Simulation summary

| Formula | Symmetry | Theory | Remark | Result |
|---|---|---|---|---|
| PdPtTi4 | P4/mmm | mBEEF | - | unit cell volume 94.26 Å³; number of formula units Z 1; volume per atom 15.71 Å³ |
| B1 baria | - | rev-vdW-DF2 | - | unit cell volume 168.9 Å³; number of atoms in the cell 8; volume per atom 21.11 Å³ |
| PdTa4 | Fmmm | PBEsol | - | unit cell volume 339.5 Å³; number of atoms in the cell 20 |
| Fe2MnGe3 | Cmmm | HSE06 | doubtful | cell volume (12 atoms) 194.4 Å³; volume per atom 16.20 Å³ |
| NaGa2 | Imma | PBEsol | - | unit cell volume 242.4 Å³; number of atoms in the cell 12 |
| In9Ag4Y11 | Cmmm | r2SCAN | - | cell volume V (48 atoms) 1215 Å³ |
| In2Ti3Hf2 | C2/m | r2SCAN | - | conventional cell volume (14 atoms) 279.9 Å³ |
| SnIn2GeTe4 | P2/m | MACE-MPA-0 (machine-learned potential) | - | unit-cell volume 243.9 Å³; number of formula units Z 1; volume per atom 30.48 Å³ |
| Fe10KGe4As | P4/m | r2SCAN | - | volume of the unit cell (16 atoms) 242.4 Å³ |
| strontium acetylide | C2/m | PBEsol | - | unit cell volume 225.5 Å³; number of formula units Z 4; volume per atom 18.79 Å³ |
| In3AlP4 | Pm | r²SCAN+SOC | - | conventional cell volume 194.5 Å³; number of formula units Z 1 |
| Ni3PtSi4 | Pm | PBE | - | cell volume V 104.3 Å³; number of atoms in the cell 8; volume per atom 13.03 Å³ |
| TcVF6 | R-3 | r²SCAN+U | - | unit cell volume (hexagonal axes) 322.8 Å³; number of atoms in the cell 24 |
| lithium orthothiogermanate | Pnma | r2SCAN | - | volume of the unit cell 672.8 Å³; number of formula units Z 4; volume per atom 18.69 Å³ |
| PdPtAuZn | P4mm | r2SCAN | - | volume of the conventional unit cell (Z = 1) 60.56 Å³ |
| NiCoFeMn | Amm2 | PBE | - | volume of the conventional unit cell 190.3 Å³; number of formula units Z 4; volume per atom 11.89 Å³ |